r²SCAN gives orthorhombic Ba3Al (#62) a density of electronic states at εF of 0.38 per eV per atom. r²SCAN predicts that cubic MgPd2Au (#225) has a density of electronic states at εF of 0.20 per eV per atom. r²SCAN gives Sc4Te3Se (Cmmm) a density of electronic states at εF of 0.62 per eV per atom. r²SCAN predicts that rhombohedral YSc2Pd4Al (#166) has a density of electronic states at εF of 0.56 per eV per atom. r²SCAN predicts that tetragonal YHgPb2 (#123) has a density of electronic states at εF of 0.49 per eV per atom. r²SCAN+rVV10 gives monoclinic Rb2Pd3P2 (#5) a density of electronic states at εF of 0.42 per eV per atom. r²SCAN gives orthorhombic La2Ru2Cu (#71) a density of electronic states at εF of 0.55 per eV per atom. r²SCAN gives V6W5Al (Cmmm) a density of electronic states at εF of 0.94 per eV per atom. r²SCAN+rVV10 gives monoclinic KSn2I6 (#12) a density of electronic states at εF of 0.13 per eV per atom. r²SCAN gives monoclinic La6Ir3Au2 (#12) a density of electronic states at εF of 0.53 per eV per atom. r²SCAN predicts that Sr3Au3Zn8 (C2/m) has a density of electronic states at εF of 0.41 per eV per atom. r²SCAN predicts that orthorhombic Sc6AsS4 (#63) has a density of electronic states at εF of 0.63 per eV per atom. r²SCAN+rVV10 predicts that orthorhombic La3Sb2S (#71) has a density of electronic states at εF of 0.34 per eV per atom. r²SCAN gives cubic ordered Ga0.875Al0.125 (#225) a density of electronic states at εF of 0.42 per eV per atom. r²SCAN gives hexagonal Ta2AlB6 (#191) a density of electronic states at εF of 0.22 per eV per atom. r²SCAN gives orthorhombic VNi2P3 (#26) a density of electronic states at εF of 0.44 per eV per atom. r²SCAN gives tetragonal Sr2Ni3RhAs4 (#115) a density of electronic states at εF of 0.57 per eV per atom. r²SCAN predicts that orthorhombic Pa2S3 (#62) has a density of electronic states at εF of 0.52 per eV per atom. r²SCAN predicts that trigonal BiPd2Se3 (#164) has a density of electronic states at εF of 0.46 per eV per atom. r²SCAN gives hexagonal CaMg3Pd2 (#191) a density of electronic states at εF of 0.35 per eV per atom. r²SCAN predicts that tetragonal BaPd4Ag8 (#139) has a density of electronic states at εF of 0.29 per eV per atom. r²SCAN+rVV10 predicts that NaCuTeSe3 (P21/m) has a density of electronic states at εF of 0.12 per eV per atom. r²SCAN gives triclinic RhTi5S10 (#2) a density of electronic states at εF of 0.32 per eV per atom. r²SCAN gives tetragonal Ca2YGaO (#123) a density of electronic states at εF of 0.084 per eV per atom. r²SCAN predicts that tetragonal GdNi9In2 (#127) has a density of electronic states at εF of 0.77 per eV per atom. r²SCAN predicts that DyRhBi (P-62m) has a density of electronic states at εF of 0.50 per eV per atom. r²SCAN gives orthorhombic Sr3Si5 (#43) a density of electronic states at εF of 0.18 per eV per atom. r²SCAN predicts that tetragonal Li2Mn2As2H (#139) has a density of electronic states at εF of 0.26 per eV per atom. r²SCAN+U gives tetragonal NiPtSnO6 (#102) a density of electronic states at εF of 0.18 per eV per atom. r²SCAN gives monoclinic Ca2MgGa2 (#12) a density of electronic states at εF of 0.66 per eV per atom. r²SCAN gives orthorhombic Ca2RhPdSn4 (#38) a density of electronic states at εF of 0.38 per eV per atom. r²SCAN predicts that tetragonal FeNiIr6 (#123) has a density of electronic states at εF of 0.98 per eV per atom.